formula	space group	case	functional	remark	result
PdFr2I2Cl4	I4/mmm, no. 139	-	r²SCAN+rVV10 shifted to the HSE06 gap	-	threshold energy for direct absorption of 10 per micrometer 1.90 eV; η_max of an ideal 0.5 μm thick solar cell (direct transitions only) 22.2 %
In2Mg2Se2S3	P-3m1, no. 164	-	HSE06	-	calculated bandgap energy 2.35 eV
film of cubic ZnS(110) on TmOI(001), coincidence cell 2	-	-	r²SCAN+rVV10 with HSE06 band edges	4f levels left out	hole barrier from the film into the substrate -0.239 eV; electron barrier from the substrate into the film -0.848 eV
SnAl4In3Ba2	P-4m2, no. 115	-	r2SCAN	-	bulk modulus K 48 GPa
Mn6Pt2Fe	C2/m, no. 12	-	r2SCAN	not the ground state	density 9.591 g/cm^3; mean nearest-neighbour (NN) spacing 2.678 Å; unit cell dimension a 8.827 Å; cell parameter along the b axis 3.913 Å; lattice constant c 8.198 Å; β angle of the conventional unit cell 108.5 °
(100)-oriented β-LaS2 surface	-	12.1 Å film	PBEsol	-	calculated minimum direct band gap 0.882 eV
NiCu3Ti2	Cmmm, no. 65	on the lattice of Ti2Cu3Al	BEEF-vdW	-	net spin moment 0.32 μB per atom
(10-17)-oriented Mo2Nb3Ta2 surface	R-3m, no. 166	-	r2SCAN	-	E_vac − E_F 4.62 eV
Zn3Ag7	C2/m, no. 12	-	r2SCAN	-	DOS within ~0.2 eV of E_F 0.236 states/eV per atom
a-PSe (atomic ratio P:Se = 11:89)	-	-	r²SCAN+rVV10	a learned potential made the glass	constant-volume specific heat (harmonic approximation, 100 K) 0.233 kJ/(kg K); constant-volume specific heat (harmonic approximation, 150 K) 0.275 kJ/(kg K); constant-volume specific heat (harmonic approximation, 200 K) 0.298 kJ/(kg K); constant-volume specific heat (harmonic approximation, 250 K) 0.310 kJ/(kg K); constant-volume specific heat (harmonic approximation, 300 K) 0.318 kJ/(kg K); constant-volume specific heat (harmonic approximation, 400 K) 0.326 kJ/(kg K)
V4Ag3CuO12	Immm, no. 71	-	CHGNet 0.3.0 (machine-learned potential)	-	cell volume per atom 10.5 Å³ per atom
V2NiS4	C2/m, no. 12	-	r2SCAN	-	logarithmic volume derivative of the magnetic moment 0.82; bulk modulus −V(∂P/∂V) 80.9 GPa
CuPbTlBr4	P21/m, no. 11	-	r²SCAN+rVV10	-	E_above_hull 33 meV atom⁻¹; cohesive energy 3.02 eV per atom; density 6.41 g/cm^3; spin-orbit-corrected formation energy per atom -0.740 eV per atom
TaZnN2	Cmcm, no. 63	-	r2SCAN	-	density 8.88 g/cm^3; formation energy ΔE_cp relative to the most competing phases 89 meV atom⁻¹; cohesive energy 5.56 eV per atom; D(E_F) 0.15 per eV per atom
AuIn3	Fm-3m, no. 225	-	PBEsol	-	heat of formation 0.01 eV per atom
RaF2	Fm-3m	holes	r²SCAN with spin–orbit coupling	The holes are so heavy that they may hop rather than move in bands, which the calculation assumes	S at carrier concentration 1e+18 cm⁻³ and T = 300 K 827 μV/K; S at carrier concentration 1e+19 cm⁻³ and T = 300 K 629 μV/K; S at carrier concentration 1e+20 cm⁻³ and T = 300 K 431 μV/K; S at carrier concentration 1e+21 cm⁻³ and T = 300 K 239 μV/K
Rh2MnW	P4/mmm, no. 123	-	r2SCAN	-	DOS(E_F) 0.77 per eV per atom
K3Pb2Cl8	P-1	-	HSE06	-	largest absolute integrated magnetization in any Pb atomic sphere 0.20 μB; largest absolute integrated magnetization in any Cl atomic sphere 0.13 μB
ZnCaSrP2	Cmc21, no. 36	substitutional lanthanum on the calcium site, in the growth that favours it most	r²SCAN with HSE06 band edges	-	defect formation energy at mid-gap 0.20 eV
GaRhLa	Pnma, no. 62	-	r2SCAN	-	heat of formation -0.88 eV per atom
SiGe(110)/Ti2Ga interface	-	-	r2SCAN	-	interface energy per unit area 0.46 J/m^2
polar orthorhombic ZrO2	-	iron interstitial, in the growth that favours it most	r²SCAN with HSE06 band edges	further charges may be stable	formation energy at the VBM for charge state -2 14.02 eV
Sc4COS2	P2/m	-	r2SCAN	-	λ at the reflectance dip 600 nm; dip reflectance 17 %
BiSr4NTe	Cmcm, no. 63	-	r²SCAN+rVV10	-	m_e* 0.32 mₑ
Ba2Au3InBi4	P-4m2	-	r²SCAN+rVV10	-	absorption cross section per unit volume of a small sphere in water from 400 to 700 nm 16 μm²/μm³; absorption cross section per unit volume of a small sphere in water from 700 to 1350 nm 5.4 μm²/μm³
RhSF	P3m1, no. 156	fluorine-on-sulfur antisite	r²SCAN+rVV10 with HSE06 band edges	-	charge-state transition level (+1/0) referenced to the VBM 0.99 eV; charge-state transition level (+1/0) under the CBM 1.06 eV; charge-state transition level (0/−1) referenced to the VBM 1.41 eV; charge-state transition level (0/−1) under the CBM 0.64 eV
CuNiO2	P-4m2	2 + 2 superlattice	PBEsol+DMFT	-	largest local d moment surviving at long times in the paramagnet 1.808 μB; instantaneous d-shell moment (maximum over sites) 1.862 μB
CoScC	P42/mmc, no. 131	-	r2SCAN	-	logarithmic volume derivative of the magnetic moment 1.70; bulk modulus −V(∂P/∂V) 146 GPa
Ho2SiO4S	Pbcm, no. 57	at 600 K	r2SCAN	-	percentage ratio of third-order to harmonic forces under classical thermal sampling 19; percent of heat-carrying phonon scattering due to four-phonon processes 8; wave-like tunneling share of κ_L in percent 23
BiSbTeO6	P-31c, no. 163	-	r2SCAN	-	bulk modulus K 130 GPa
Cu2SrO3	Cmmm, no. 65	-	r2SCAN	-	VB1–VB2 splitting in the spin channel of the VBM 0.11 eV
Au3Ho2	I4/mmm, no. 139	-	r2SCAN	-	density 14.35 g/cm^3; formation energy ΔE_cp relative to the most competing phases 23 meV atom⁻¹; D(E_F) 0.46 per eV per atom